Simulation summary

compound  space group  theory  remark  result
GaAlNSb  R3m  PBEsol  -  cell volume (hexagonal axes) 414.9 Å³; number of atoms in the cell 24; volume per atom 17.29 Å³
MgCdSnSeS2  Cm  HSE06  -  cell volume (24 atoms) 524.0 Å³
ZrAs2O7  P21  r2SCAN  -  cell volume (20 atoms) 329.8 Å³; volume per atom 16.49 Å³
Cd3Cr9S16  Cmc21  r2SCAN  -  cell volume 2124 Å³; number of formula units Z 4
R8 Si  R-3  PW91  -  cell volume (hexagonal axes) 438.8 Å³; number of atoms in the cell 24
InAlPAs  P3m1  HSE06  -  cell volume 96.89 Å³; number of formula units Z 1
AgCu2MnSe4  Ama2  MACE-MPA-0 (machine-learned potential)  -  cell volume (32 atoms) 740.8 Å³; volume per atom 23.15 Å³
NaGeP  P63mc  PBEsol  -  cell volume 128.4 Å³; number of formula units Z 2; volume per atom 21.40 Å³
NaTi2O4  Imm2  r2SCAN  -  cell volume 167.8 Å³; number of formula units Z 2
Y2Sb2Te3  R-3m  rVV10  -  cell volume (hexagonal axes) 709.3 Å³; number of atoms in the cell 21
Ca2SrTi3O9  Amm2  rigid-ion Morse (force field)  doubtful  cell volume 348.6 Å³; number of atoms in the cell 30
InAs  Cmcm  MACE-MPA-0 (machine-learned potential)  doubtful  cell volume 589.0 Å³; number of atoms in the cell 24